When Sr5Ti5O13 (P-1) is calculated with r²SCAN, the cell volume V is 300.4 Å³ and the number of atoms in the cell is 23.

When GaAgTeSe (I2₁2₁2₁) is calculated with r2SCAN+rVV10, the cell volume V is 436.2 Å³ and the number of atoms in the cell is 16.